{"compound": "AlInMn", "space_group": "Pmmm", "method": "DFT (r2SCAN)", "volume of the conventional unit cell (Z = 2) [Å³]": 117.5}
{"compound": "CsAuSe", "space_group": "Cmcm", "method": "rev-vdW-DF2", "unit cell volume [Å³]": 429.0, "number of atoms in the cell": 12}
{"compound": "pyrite-type platinum dibismuthide", "method": "DFT (PBEsol)", "cell volume V (12 atoms) [Å³]": 303.8}
{"compound": "AgCa8Cu3", "space_group": "P422", "method": "PET-MAD-S 1.6 (machine-learned potential)", "volume of the conventional unit cell [Å³]": 351.7, "number of atoms in the cell": 12}
{"compound": "LiRuSiTa", "space_group": "F-43m", "method": "hybrid DFT (HSE06)", "conventional cell volume (16 atoms) [Å³]": 214.3}
{"compound": "CuNb2Si2", "space_group": "C2/m", "method": "r2SCAN+rVV10", "conventional cell volume (Z = 4) [Å³]": 288.2}
{"compound": "Ba3O9SrTa2", "space_group": "P-3m1", "method": "DFT (r2SCAN)", "unit cell volume (15 atoms) [Å³]": 234.0}
{"compound": "AlBe2Re6V3", "space_group": "Immm", "method": "DFT (r2SCAN)", "unit cell volume (24 atoms) [Å³]": 315.6, "volume per atom [Å³]": 13.15}
{"compound": "CoNi5Pd12", "space_group": "Cmmm", "method": "DFT (r2SCAN)", "volume of the unit cell [Å³]": 491.8, "number of formula units Z": 2}
{"compound": "Al2FeMn3", "space_group": "P4/mmm", "method": "DFT (PBEsol)", "cell volume V [Å³]": 70.30, "number of formula units Z": 1, "volume per atom [Å³]": 11.72}
{"compound": "C2N3Nb4W", "space_group": "P-6m2", "method": "MACE-MPA-0 (machine-learned potential)", "conventional cell volume (Z = 1) [Å³]": 109.4, "volume per atom [Å³]": 10.94}
{"compound": "KO2Pb", "space_group": "P-1", "method": "DFT (r2SCAN)", "unit cell volume (Z = 4) [Å³]": 283.8}
{"compound": "BrCsF2Tl", "space_group": "Imm2", "method": "DFT (PBE)", "unit cell volume (20 atoms) [Å³]": 588.4}
{"compound": "HI3O9Sr", "space_group": "P21/c", "method": "optB86b-vdW", "cell volume V (56 atoms) [Å³]": 818.2, "volume per atom [Å³]": 14.61}
{"compound": "CdGa7Al7PbAs16", "space_group": "C2", "method": "hybrid DFT (HSE06)", "unit cell volume (64 atoms) [Å³]": 1516, "volume per atom [Å³]": 23.68}
{"compound": "Al3GaMg2O8", "space_group": "Cm", "method": "DFT (r2SCAN)", "cell volume [Å³]": 269.0, "number of formula units Z": 2}
{"compound": "NaO6PuSr2", "space_group": "P21/c", "method": "r2SCAN+U", "cell volume [Å³]": 293.6, "number of atoms in the cell": 20}
{"compound": "CaK2O6Os", "space_group": "Fm-3m", "method": "r2SCAN+U", "unit cell volume (Z = 4) [Å³]": 571.2, "volume per atom [Å³]": 14.28}
{"compound": "B2CaO6Si", "space_group": "P1", "method": "hybrid DFT (HSE06)", "cell volume (10 atoms) [Å³]": 99.90}
{"compound": "rhombohedral cuprous ferrite", "method": "r2SCAN+U+rVV10", "unit cell volume (hexagonal axes) [Å³]": 135.7, "number of atoms in the cell": 12, "volume per atom [Å³]": 11.31}
{"compound": "B8Nb7Ru6", "space_group": "P6/m", "method": "DFT (r2SCAN)", "unit-cell volume (Z = 1) [Å³]": 245.5}
{"compound": "La4PSe3", "space_group": "Pm-3m", "method": "r2SCAN+rVV10", "volume of the unit cell [Å³]": 223.4, "number of formula units Z": 1}
{"compound": "Sn6Ti6Zr", "space_group": "P6/mmm", "method": "DFT (r2SCAN)", "cell volume V (13 atoms) [Å³]": 265.5}
{"compound": "Ba2InLaTe5", "space_group": "Cmc21", "method": "r2SCAN+rVV10", "conventional cell volume (36 atoms) [Å³]": 1348}